DFT results

We ran r2SCAN+U and HSE06 on FeO5ScSr2 (Cmc2_1, No. 36) and found that its highest electromechanical coupling k² in the thickness-shear mode is 3.6 %, its largest effective transverse piezoelectric coefficient of a clamped film is 0.88 C/m2 and its (e31,f²/ε)_max is 5.6 GPa.
When stannite-type Cu2FeGeSe4 is calculated with r2SCAN and PBEsol+U, the highest electromechanical coupling k² in the thickness-shear mode is 0.3 %, the largest effective transverse piezoelectric coefficient of a clamped film is 0.13 C/m2 and the (e31,f²/ε)_max is 0.1 GPa.
When KLaO12P4 (P2_1, No. 4) is calculated with r²SCAN, the highest electromechanical coupling k² in the thickness-shear mode is 1.3 %, the largest effective transverse piezoelectric coefficient of a clamped film is 0.23 C/m2 and the (e31,f²/ε)_max is 0.84 GPa.
When AlCdLa3S7 (P6_3, No. 173) is calculated with r²SCAN, the highest electromechanical coupling k² in the thickness-shear mode is 17.4 %, the largest effective transverse piezoelectric coefficient of a clamped film is 1.28 C/m2 and the (e31,f²/ε)_max is 6.9 GPa.
When AuI4O12Rb (C2, No. 5) is calculated with r²SCAN, the highest electromechanical coupling k² in the thickness-shear mode is 11.8 %, the largest effective transverse piezoelectric coefficient of a clamped film is 0.33 C/m2 and the (e31,f²/ε)_max is 1.8 GPa.
When In2SeTe2 (Cc, No. 9) is calculated with r2SCAN+rVV10 and r2SCAN, the highest electromechanical coupling k² in the thickness-shear mode is 2.2 %, the largest effective transverse piezoelectric coefficient of a clamped film is 0.24 C/m2 and the (e31,f²/ε)_max is 0.5 GPa.
When Ba3Si6O9N4 (P3) is calculated with r²SCAN, the highest electromechanical coupling k² in the thickness-shear mode is 1.1 %, the largest effective transverse piezoelectric coefficient of a clamped film is 0.30 C/m2 and the (e31,f²/ε)_max is 1.2 GPa.
When AsGa4Sb3 (I-42m, No. 121) is calculated with r2SCAN+rVV10 and r2SCAN, the highest electromechanical coupling k² in the thickness-shear mode is 0.8 %, the largest effective transverse piezoelectric coefficient of a clamped film is 0.24 C/m2 and the (e31,f²/ε)_max is 0.4 GPa.
When Ga2Te5 (Cc, No. 9) is calculated with r2SCAN+rVV10 and r2SCAN, the highest electromechanical coupling k² in the thickness-shear mode is 21.4 %, the largest effective transverse piezoelectric coefficient of a clamped film is 1.38 C/m2 and the (e31,f²/ε)_max is 3.7 GPa.
When YAlO3 (Pmc21) is calculated with r²SCAN, the highest electromechanical coupling k² in the thickness-shear mode is 15.8 %, the largest effective transverse piezoelectric coefficient of a clamped film is 2.14 C/m2 and the (e31,f²/ε)_max is 27.4 GPa.
When Au6K4S5 (P-62c, No. 190) is calculated with r2SCAN+rVV10 and r2SCAN, the highest electromechanical coupling k² in the thickness-shear mode is 1.0 %, the largest effective transverse piezoelectric coefficient of a clamped film is 0.11 C/m2 and the (e31,f²/ε)_max is 0.2 GPa.
When BaGaSnH (P3m1) is calculated with r²SCAN, the highest electromechanical coupling k² in the thickness-shear mode is 2.1 %, the largest effective transverse piezoelectric coefficient of a clamped film is 0.44 C/m2 and the (e31,f²/ε)_max is 1.3 GPa.
We ran r²SCAN on GeOSe2Sr (P2_12_12_1, No. 19) and found that its highest electromechanical coupling k² in the thickness-shear mode is 2.1 %, its largest effective transverse piezoelectric coefficient of a clamped film is 0.19 C/m2 and its (e31,f²/ε)_max is 0.4 GPa.
We ran r²SCAN on BeS5Zn4 (I-4m2, No. 119) and found that its highest electromechanical coupling k² in the thickness-shear mode is 0.1 %, its largest effective transverse piezoelectric coefficient of a clamped film is 0.09 C/m2 and its (e31,f²/ε)_max is 0.1 GPa.
We ran r2SCAN+rVV10 and r2SCAN on Cd2SSe2Zn (Cmc2_1, No. 36) and found that its highest electromechanical coupling k² in the thickness-shear mode is 3.0 %, its largest effective transverse piezoelectric coefficient of a clamped film is 0.36 C/m2 and its (e31,f²/ε)_max is 1.5 GPa.
When CrZrNbO6 (P42nm) is calculated with r2SCAN+U and HSE06, the highest electromechanical coupling k² in the thickness-shear mode is 0.6 %, the largest effective transverse piezoelectric coefficient of a clamped film is 0.41 C/m2 and the (e31,f²/ε)_max is 0.54 GPa.
When Ca3Ga3O14SbSi2 (P321, No. 150) is calculated with r²SCAN, the highest electromechanical coupling k² in the thickness-shear mode is 6.5 %, the largest effective transverse piezoelectric coefficient of a clamped film is 1.47 C/m2 and the (e31,f²/ε)_max is 11.8 GPa.
When MoS4W (P-6m2, No. 187) is calculated with r2SCAN+rVV10 and r2SCAN, the highest electromechanical coupling k² in the thickness-shear mode is 0.1 %, the largest effective transverse piezoelectric coefficient of a clamped film is 0.11 C/m2 and the (e31,f²/ε)_max is 0.1 GPa.
When BaO6TeTi (P312, No. 149) is calculated with r²SCAN, the highest electromechanical coupling k² in the thickness-shear mode is 0.1 %, the largest effective transverse piezoelectric coefficient of a clamped film is 0.12 C/m2 and the (e31,f²/ε)_max is 0.12 GPa.
We ran r²SCAN on O2Si (C222_1, No. 20) and found that its highest electromechanical coupling k² in the thickness-shear mode is 0.5 %, its largest effective transverse piezoelectric coefficient of a clamped film is 0.13 C/m2 and its (e31,f²/ε)_max is 0.48 GPa.
We ran r2SCAN+rVV10 and r2SCAN on ZrTiS6 (Pm) and found that its highest electromechanical coupling k² in the thickness-shear mode is 0.2 %, its largest effective transverse piezoelectric coefficient of a clamped film is 0.04 C/m2 and its (e31,f²/ε)_max is 0.03 GPa.
We ran r2SCAN+rVV10 and r2SCAN on ZnAl2TeSe3 (P1) and found that its highest electromechanical coupling k² in the thickness-shear mode is 0.5 %, its largest effective transverse piezoelectric coefficient of a clamped film is 0.11 C/m2 and its (e31,f²/ε)_max is 0.16 GPa.